1. ordered Sn0.5Ge0.5 (P-6m2), neutral vacant Sn site (VSn) (site 2 of 3), 36-atom cell, Ge-rich: rSCAN (remark: doubtful: it includes the strain energy of another functional's geometry) E_f 2.22 eV
2. HfTa5C6 (C2/m), neutral vacant C site (VC) (site 1 of 2), 36-atom cell, from the pure elements: HSE (remark: doubtful: it includes the strain energy of another functional's geometry) E_f 0.72 eV